DFT results

Q: What does r²SCAN give for Sc2SeS (space group P63/mmc, #194)?
A: The bulk resistivity at room temperature is 43.2 μΩ·cm.

Task: estimate the r²SCAN result for ZrNbMo (space group P3m1, #156).
Answer: bulk resistivity at room temperature 23.7 μΩ·cm

Q: What does r²SCAN give for SrMgCu2Ge2 (space group P-3m1, #164)?
A: The bulk resistivity at room temperature is 19.7 μΩ·cm.

Q: What does GGA-PBEsol give for NiGe2 (space group I4/mcm, #140)?
A: The bulk resistivity at room temperature is 20.0 μΩ·cm.

Task: estimate the GGA-PBEsol result for MgZr3Zn2NiAl2 (space group Amm2) (remark: doubtful).
Answer: bulk resistivity at room temperature 104.6 μΩ·cm

Task: estimate the r²SCAN result for Ir2Ag (space group I4/mmm, #139).
Answer: bulk resistivity at room temperature 11.4 μΩ·cm

Task: estimate the r²SCAN result for Sc4TiO4 (space group I4/m, #87) (constrained to the Sc4TiN4 lattice) (remark: doubtful).
Answer: bulk resistivity at room temperature 137.2 μΩ·cm

In the lab, unstrained Ag (Fm-3m) shows a resistivity of 1.6 μΩ cm (300 K).
Q: What does r²SCAN give for Ag (space group Fm-3m) (+0.75% biaxial strain in the (110) plane)?
A: The bulk resistivity at room temperature is 1.8 μΩ·cm.

Q: What does GGA-PBEsol give for ScRuZn2 (space group I4/mmm, #139)?
A: The bulk resistivity at room temperature is 13.4 μΩ·cm.

Task: estimate the r²SCAN result for Sc4As3Se (space group Cmmm).
Answer: bulk resistivity at room temperature 17.0 μΩ·cm

Task: estimate the PBEsol with spin–orbit coupling result for Hf3Rh2In3 (space group P-62m, #189).
Answer: bulk resistivity at room temperature 31.0 μΩ·cm

Task: estimate the GGA-PBEsol result for Ti2TaWC4 (space group P2/m, #10).
Answer: bulk resistivity at room temperature 26.4 μΩ·cm

Task: estimate the r²SCAN result for Sc2SiSe (space group P4/mmm, #123).
Answer: bulk resistivity at room temperature 19.2 μΩ·cm

Task: estimate the GGA-PBEsol result for ScPt2Ag (space group I4/mmm, #139) (constrained to the ScPt2Zn lattice).
Answer: bulk resistivity at room temperature 7.3 μΩ·cm

Task: estimate the PBEsol with spin–orbit coupling result for AsTe (space group Fm-3m).
Answer: bulk resistivity at room temperature 11.0 μΩ·cm

Q: What does r²SCAN give for Sr4As (space group Pm-3m) (remark: doubtful)?
A: The bulk resistivity at room temperature is 124.9 μΩ·cm.